compound & space group & case & method & computed bandgap energy [eV] & measured \\
\hline
Ga$_7$InP$_8$ & R3m & - & DFT (LDA) & 1.10 & - \\
Pd$_{12}$Ti$_3$Hf & P4/mmm & - & DFT-r2SCAN & 0.00 & - \\
orthorhombic Ni$_3$Ta & - & - & DFT-r2SCAN & 0.00 & - \\
PbTl$_3$Cs$_3$Cl$_8$ & R$\bar{3}$m & - & DFT-HSE06 & 4.41 & - \\
Mo$_3$N & P6$_3$22 & - & DFT-r2SCAN & 0.00 & - \\
CuHf & P4/nmm & - & DFT-r2SCAN & 0.00 & - \\
TaGe$_2$ (tantalum digermanide) & Pnma & on the lattice of MoGe2 & optB88-vdW & 0.00 & unstrained TaGe2 (phase not stated): band gap = 0 eV (metallic, no gap) \\
MgCd2Te3 & Cmc21 & - & DFT-HSE06 & 2.13 & - \\
InCa$_3$Cs$_4$Br$_{12}$ & Im$\bar{3}$m & - & DFT-HSE06 & 0.77 & - \\
AlMn$_3$Ta$_2$ & Cmmm & +2.4% biaxial strain in the (001) plane, other dimensions held & DFT-PBEsol & 0.00 & - \\
Li2CeO3 & Cmmm & - & DFT-r2SCAN & 2.65 & - \\
ThCdRb$_2$Se$_4$ & P2/m & - & DFT-HSE06 & 2.34 & - \\